DFT results

Crystal & Symmetry & Method & Calculated E$_{g}$^dir [eV] & Calculated SOC-corrected band gap [eV] \\
\hline
La$_{3}$CuO$_{3}$Se$_{2}$ & P4/nmm & DFT-HSE06 & 2.73 & 2.64 \\